Simulation summary

- IrFeBaAs2 (space group I-4m2, No. 119), 193Ir Mössbauer spectrum: r2SCAN meta-GGA Ir isomer shift δ (vs. Ir metal) -0.55 mm/s
- IrPuRbO6 (space group C2/m, No. 12), 193Ir Mössbauer spectrum: r2SCAN meta-GGA Ir isomer shift δ (vs. Ir metal) 0.40 mm/s
- IrCr2N (space group R3m, No. 160), 193Ir Mössbauer spectrum: r2SCAN meta-GGA Ir isomer shift δ (vs. Ir metal) 0.59 mm/s
- IrRh3Ni2 (space group P4/mmm, No. 123), 193Ir Mössbauer spectrum: r2SCAN meta-GGA Ir isomer shift δ (vs. Ir metal) 0.67 mm/s
- IrRh3Ba2Ge4 (space group P-4m2, No. 115), 193Ir Mössbauer spectrum: r2SCAN meta-GGA Ir isomer shift δ (vs. Ir metal) -0.37 mm/s
- Sn3Ir2RhSc3 (space group P-62m, No. 189), 193Ir Mössbauer spectrum: r2SCAN meta-GGA Ir isomer shift δ (vs. Ir metal) 0.51 mm/s
- IrSrF6 (space group P-1, No. 2), 193Ir Mössbauer spectrum: r2SCAN meta-GGA Ir isomer shift δ (vs. Ir metal) -1.56 mm/s
- IrMg2BiO8 (space group Cmmm, No. 65), 193Ir Mössbauer spectrum: r2SCAN meta-GGA Ir isomer shift δ (vs. Ir metal) 1.67 mm/s
- Ir3AcGe2 (space group P6/mmm, No. 191), 193Ir Mössbauer spectrum: r2SCAN meta-GGA Ir isomer shift δ (vs. Ir metal) -0.66 mm/s
- InIrTb4 (space group F-43m, No. 216), 193Ir Mössbauer spectrum: r2SCAN meta-GGA Ir isomer shift δ (vs. Ir metal) 2.63 mm/s
- Co3Ir (space group Pmm2), 193Ir Mössbauer spectrum: r2SCAN meta-GGA Ir isomer shift δ (vs. Ir metal) 0.98 mm/s
- Cu4IrY (space group F-43m, No. 216), 193Ir Mössbauer spectrum: r2SCAN meta-GGA Ir isomer shift δ (vs. Ir metal) -0.26 mm/s, electric quadrupole splitting at the iridium nucleus 0.00 mm/s